tetragonal perovskite RbTaO3 in P4mm by r2SCAN -> E_f -2.83 eV atom⁻¹